Computed values

crystal; space group; theory; result
LiTlOsBr6; #163; r2SCAN+rVV10; E_form -0.68 eV per atom
AuInP2; #12; r2SCAN meta-GGA; B_0 66 GPa